## NbRu2Ti (Fm-3m)
r²SCAN results
unit cell volume (Z = 4): 241.7 Å³

## ICl2F (P6_122, hexagonal)
rev-vdW-DF2 results
unit cell volume (24 atoms): 659.8 Å³
volume per atom: 27.49 Å³

## Ir4Mn (R-3m, rhombohedral)
r²SCAN results
remark: not the ground state
conventional cell volume (hexagonal axes, Z = 3): 213.3 Å³
volume per atom: 14.22 Å³

## Zr3O (R32, rhombohedral)
r²SCAN results
unit-cell volume (hexagonal axes): 862.6 Å³
number of formula units Z: 12
volume per atom: 17.97 Å³